{"compound": "barium magnesium oxide (BaMg3O4)", "space_group": "Pmn2_1, orthorhombic", "method": "r2SCAN", "cell volume V [Å³]": 1009, "number of atoms in the cell": 80}
{"compound": "SrO4Cl2", "space_group": "Ccce", "method": "HSE06+D3", "volume of the unit cell [Å³]": 461.5, "number of atoms in the cell": 28}
{"compound": "Zn2BeS2Se", "space_group": "I-4m2, tetragonal", "method": "PET-OMAD-S+D3(BJ) (machine-learned potential)", "cell volume (Z = 2) [Å³]": 214.4}
{"compound": "Pt8NiPd intermetallic", "space_group": "P4/m, tetragonal", "method": "HSE06", "remark": "doubtful", "unit cell volume (Z = 1) [Å³]": 149.5}
{"compound": "calcium bismuth oxide (Ca5Bi2O2)", "space_group": "P4/mmm, tetragonal", "method": "MS1", "cell volume (9 atoms) [Å³]": 222.3}
{"compound": "Co2RhPd intermetallic", "space_group": "P4/mmm, tetragonal", "method": "r2SCAN", "unit-cell volume [Å³]": 52.04, "number of formula units Z": 1, "volume per atom [Å³]": 13.01}
{"compound": "antifluorite dirubidium telluride", "space_group": "Fm-3m, cubic", "method": "WC", "volume of the unit cell [Å³]": 602.0, "number of atoms in the cell": 12}
{"compound": "lead titanium tin oxide (Pb2TiSnO6)", "space_group": "P4/mmm, tetragonal", "method": "AM05", "cell volume V [Å³]": 130.0, "number of formula units Z": 1}
{"compound": "Nd4Te3S4", "space_group": "C2/m, monoclinic", "method": "PBE", "volume of the unit cell (Z = 2) [Å³]": 680.7}
{"compound": "silver aluminum silicide (Ag9Al5Si)", "space_group": "R3, rhombohedral", "method": "PET-OMAD-S (machine-learned potential)", "volume of the unit cell (hexagonal axes) [Å³]": 785.4, "number of formula units Z": 3}
{"compound": "Ca2AlMoO5", "space_group": "Cc", "method": "r2SCAN+U", "cell volume V [Å³]": 463.7, "number of atoms in the cell": 36}
{"compound": "Li2ThC3N6", "space_group": "P6_3/mcm, hexagonal", "method": "r2SCAN", "unit cell volume [Å³]": 306.7, "number of formula units Z": 2, "volume per atom [Å³]": 12.78}
{"compound": "Mo2TeSe3", "space_group": "C2/m, monoclinic", "method": "HSE06+D3(BJ)", "volume of the conventional unit cell [Å³]": 478.6, "number of formula units Z": 4}
{"compound": "Zr2WAg intermetallic", "space_group": "P4/mmm, tetragonal", "method": "PBEsol", "unit cell volume (4 atoms) [Å³]": 75.61}
{"compound": "Hf5Mo intermetallic", "space_group": "Cmmm, orthorhombic", "method": "PBEsol", "conventional cell volume [Å³]": 244.8, "number of formula units Z": 2, "volume per atom [Å³]": 20.40}
{"compound": "beryllium zinc telluride (Be2ZnTe3)", "space_group": "Cc, monoclinic", "method": "PBEsol", "volume of the conventional unit cell (Z = 4) [Å³]": 571.7}
{"compound": "LuScNiGa", "space_group": "I4/mmm", "method": "SevenNet-0 (machine-learned potential)", "volume of the conventional unit cell [Å³]": 295.2, "number of atoms in the cell": 16}
{"compound": "AlCdPSe", "space_group": "R3m, rhombohedral", "method": "WC", "volume of the unit cell (hexagonal axes, Z = 3) [Å³]": 287.3}
{"compound": "Al3InSb2As2", "space_group": "C2, monoclinic", "method": "PET-OMAD-S+D3(BJ) (machine-learned potential)", "cell volume V [Å³]": 418.9, "number of formula units Z": 2}
{"compound": "Ta3Sb2O10F", "space_group": "P1, triclinic", "method": "r2SCAN+rVV10", "unit cell volume [Å³]": 236.3, "number of formula units Z": 1}
{"compound": "La5RhAu2N", "space_group": "Cmc21", "method": "r2SCAN", "unit cell volume (36 atoms) [Å³]": 1004, "volume per atom [Å³]": 27.88}
{"compound": "Ta2Si6CGe7", "space_group": "P3m1", "method": "PBEsol", "volume of the unit cell (Z = 1) [Å³]": 322.6}
{"compound": "CuSr2O2ClI", "space_group": "I4mm, tetragonal", "method": "r2SCAN", "volume of the conventional unit cell (14 atoms) [Å³]": 291.1, "volume per atom [Å³]": 20.79}
{"compound": "MoRh2Al3 intermetallic", "space_group": "P4/mmm, tetragonal", "method": "PET-OMat-S (machine-learned potential)", "unit cell volume (Z = 1) [Å³]": 84.70, "volume per atom [Å³]": 14.12}